Simulation summary

Formula  Space group  Case  Functional  Result
Au1 Bi3 Pd12  P4/mmm, no. 123  -  DFT (r2SCAN)  V/N 17 A^3/atom
pyrochlore lutetium stannate  -  lutetium vacancy (Va_{Lu}) diffusion, ion charge: 3, path: the easiest  HSE06 on a learned potential's paths  migration energy ΔE_m 2.55 eV
In1 Mn1 Rh2  P4/mmm, no. 123  +2% biaxial strain in the (001) plane  PBEsol+DMFT  theoretical E_g 0.0 eV
Au1 Ge1 P2  I-42d, no. 122  -  r2SCAN+SOC  V/N 21 A^3/atom